DFT results

cubic Dy2O3(110) on top of orthorhombic Rb2S3(100)
functional: r2SCAN+rVV10
work of separation per unit area: 0.522 J m⁻²
closest atomic contact across the interface: 2.66 angstrom
dipole potential step across the interface: -0.751 eV

hexagonal NbN(10-10) on top of cubic BaZrO3(100)
functional: r2SCAN+rVV10
remark: this method failed a lab check: work of separation
work of separation per unit area: 1.92 J m⁻²

cubic PbTe(111) on top of orthorhombic PbBr2(001)
functional: r2SCAN+rVV10
work of separation per unit area: 0.355 J m⁻²
closest atomic contact across the interface: 3.19 angstrom
dipole potential step across the interface: 0.266 eV

trigonal PtSe2(0001) on top of orthorhombic Ag3AsS4(010)
functional: r2SCAN+rVV10
remark: this method failed a lab check: work of separation
work of separation per unit area: 0.398 J m⁻²

interface between Pt(001) and Ca-ended CaZrO3(010) (orthorhombic perovskite type)
functional: r2SCAN+rVV10
remark: this method failed a lab check: a work of adhesion's change between two substrates
interface separation energy: 1.66 J m⁻²
min(W_sep, 2γ_metal): 1.66 J m⁻²
contact angle: 110 °

orthorhombic HfTe5(010) on top of cubic HfRu(111)
functional: r2SCAN+rVV10
work of separation per unit area: 2.42 J m⁻²
closest atomic contact across the interface: 2.67 angstrom
contact potential difference: 0.265 eV

β-BaO2H2(001) on top of hexagonal GaN(10-10)
functional: r2SCAN+rVV10
work of separation per unit area: 1.41 J m⁻²
closest atomic contact across the interface: 1.91 angstrom
dipole potential step across the interface: -2.77 eV

tetragonal CuAlS2(110) on top of cubic GaP(110)
functional: r2SCAN+rVV10
work of separation per unit interface area: 1.65 J m⁻²
minimum atom–atom separation across the interface: 2.23 angstrom
potential energy step across the interfacial dipole layer: 0.14 eV

interface between Al3Sc(111) and Mo2B(101) (CuAl2 type)
functional: r2SCAN+rVV10
remark: this method failed its lab check
interface separation energy: 3.75 J m⁻²
min(W_sep, 2γ_metal): 3.00 J m⁻²
contact angle: 0 °

Pm-3m YB6(110) on Cmmm BiTi8O7(010)
functional: r2SCAN+rVV10
work of separation per unit area: 2.31 J m⁻²
closest atomic contact across the interface: 2.20 angstrom
contact potential difference: 2.51 eV

MAX-phase Ti2GaN(0001) on top of tetragonal MgSiAs2(100)
functional: r2SCAN+rVV10
remark: this method failed a lab check: work of separation
work of separation per unit area: 3.46 J m⁻²

R-3c IrF3(11-20) on P42/mnm TiO2(100)
functional: r2SCAN+rVV10
work of separation per unit area: 2.66 J m⁻²
closest atomic contact across the interface: 1.98 angstrom
dipole potential step across the interface: 1.03 eV